## triclinic Ca1 F6 Po1 (space group P-1)
HSE06 results
net moment: 0.00 μB/formula unit

## Mn7Fe2O6 (space group C2/m)
r2SCAN results
remark: another spin order may be lower
net moment: 32.18 μB/formula unit

## monoclinic La2 O6 Tc1 V1 (space group P2₁/c)
r2SCAN results
net moment: 0.00 μB/formula unit

## rhombohedral Bi1 Cl1 S13 Ti6 (space group R3)
optB88-vdW results
net moment: 0.00 μB/formula unit

## spinel FeCr₂S₄
vdW-DF-cx results
net moment: 2.01 μB/formula unit

## monoclinic In5 Pt3 (space group C2/m)
r2SCAN results
net moment: 0.00 μB/formula unit

## CuAuBe2 (space group Fm-3m)
r2SCAN results
net moment: 0.00 μB/formula unit

## tetragonal Ge1 La1 Ti1 (space group P4/nmm)
r2SCAN results
net moment: 0.00 μB/formula unit